Simulation summary

At the r²SCAN level, β-Sn2P2O7 (space group P-1) shows an energy above hull of 25 meV/atom, a cohesive energy of 5.05 eV/atom, a density of 4.09 g/cm³ and a formation energy with spin-orbit coupling of -2.030 eV/atom. As measured, Sn2P2O7 (amorphous) has a density of 4.009 g/cm³ (289.6 K, amorphous powder).
According to GGA-PBEsol, MnCaSe2 (space group R-3m) (remark: not the ground state) has a lowest optical phonon at the zone centre (negative if imaginary) of 109.8 cm⁻¹.
At the r²SCAN level, CuMg4O5 (space group I4/mmm) (remark: has imaginary modes; without LO-TO splitting) shows a highest zone-center phonon of 641 cm⁻¹.
At the vdW-DF-C09 level, the (10-11) surface of Au7Ag6 (space group R-3m) (13.9 Å film) (remark: doubtful: the k-mesh, or the interpolation on it, may be too coarse) shows a density of states within about 0.2 eV of the Fermi level of 0.262 states/eV per atom.
At the r2SCAN+U level, Sr2BiFeO5 (space group Cmc2_1) shows a magnetic moment of 0.0 μB per atom.
According to HSE06 + spin-orbit coupling, hole-type charge carriers in Te2O3F2 (space group P-1) has a Seebeck coefficient at 900 K (doping 1e+18 per cm³) of 788 μV/K, a Seebeck coefficient at 900 K (doping 1e+19 per cm³) of 589 μV/K, a Seebeck coefficient at 900 K (doping 1e+20 per cm³) of 391 μV/K and a Seebeck coefficient at 900 K (doping 1e+21 per cm³) of 191 μV/K.
At the r2SCAN+rVV10 level, Cu2CrS4 (space group P-42m) shows an isochoric specific heat at 298 K of 0.493 J/(g K).
According to HSE06 + spin-orbit coupling, BiTeCl (space group P63mc) has a undoped conductivity over relaxation time (600 K) of 0.0018 ×10¹⁸ per Ω m s and a undoped conductivity over relaxation time (900 K) of 0.038 ×10¹⁸ per Ω m s.
According to r²SCAN, SrMg2Cu4 (space group I4/mcm) has a volume of 18 Å³ per atom.
At the GGA-PBEsol level, Ti4InC2Se (space group P-6m2) shows a formation energy of -1.0 eV per atom.
At the r²SCAN level, Fe10GaB3 (space group Fm-3m) shows a largest atomic moment of 2.57 μB, a magnetisation of 1.82 T, a size of the spin polarisation at Fermi level of 26 % and a lead of parallel spins over the best other order of 162 meV per magnetic atom.
According to r²SCAN, TiNiPdPt (space group I-4m2) has a site moments (Ti) of -0.08 μB, a site moments (Ni) of 0.29 μB and a site moments (Pd) of 0.05 μB.
According to r²SCAN, TaNbAu2 (space group Cmm2) has an absorption of a small sphere in water (400 to 700 nm) of 14 μm²/μm³ and an absorption of a small sphere in water (700 to 1350 nm) of 4.7 μm²/μm³.
According to r²SCAN, YAuO (space group P4/nmm) has a nearest neighbours (Y–O) of 2.22 Å and a nearest neighbours (Au–Au) of 2.95 Å.
At the GGA-PBEsol level, Li6B7C5 (space group P-62m) shows a magnetic moment of 0.0 μB per atom.
At the PBEsol+DMFT level, Sc3Pd2Ni (space group P4/mmm) shows a largest lasting moment of a d shell in the paramagnet of 0.062 μB, a largest instantaneous moment of a d shell of 1.020 μB and a mass enhancement of the quasiparticles of 1.065.
At the rMS-RPBEl level, Rh2Ag (space group P-3m1) shows a density of states within about 0.4 eV of the Fermi level of 1.196 states/eV per atom.
According to r2SCAN with HSE06 band edges, InP(110) contacted by CoAl (remark: this method failed a lab check: a barrier's change between two contacts on one III–V crystal; this method failed a lab check: a barrier's change between two nitrides or other such compounds on Si or Ge) has an electron barrier of 0.321 eV and a hole barrier of 1.02 eV.
According to r2SCAN + spin-orbit coupling, KMnInF6 (space group P-31c) has a spin magnetisation of 0.38 T.
At the r²SCAN level, Y2Rh4IrB4 (space group Fmmm) shows an interband ε2 (0.5 eV) of 26, an interband ε2 (0.75 eV) of 23, an interband ε2 (1 eV) of 24, an interband ε2 (1.25 eV) of 35, an interband ε2 (1.5 eV) of 29 and an interband ε2 (2 eV) of 21.
At the r²SCAN level, Sc3AgN (space group P4/mbm) shows a plasma frequency of 1.70 eV, a rms Fermi velocity of 1.58 ×10⁵ m/s, a resistivity times mean free path of 32.2 ×10⁻¹⁶ Ω m², a lowest plasma frequency of 1.61 eV, a highest plasma frequency of 1.87 eV and a resistivity times mean free path along best axis of 28.5 ×10⁻¹⁶ Ω m².
At the r²SCAN level, Mo2O3(PO4)2 (space group P2_1/m) shows a mean Bader basin volume (Mo) of 8.8 Å³, a mean Bader basin volume (P) of 2.8 Å³ and a mean Bader basin volume (O) of 15.9 Å³.
According to r2SCAN+D3(BJ), a sheet of TaPdTe5 (space group Cmcm) (1 layer) has a cleavage energy of 0.4 J/m².
At the r²SCAN level, LaPtInO6 (space group P312) shows a density of states within about 0.2 eV of the Fermi level of 0.811 states/eV per atom.